First-principles data

CrNbO4 (space group C2/m), at 600 K; r²SCAN+U; cubic-to-harmonic force ratio in percent at classical thermal displacements 19; four-phonon share of heat-carrying phonon scattering in per cent 7; percentage of lattice thermal conductivity from wave-like tunnelling 6
Al8Pt3Hg (space group #221); DFT-LDA (remark: without LO-TO splitting); highest Γ-point phonon frequency 339 cm⁻¹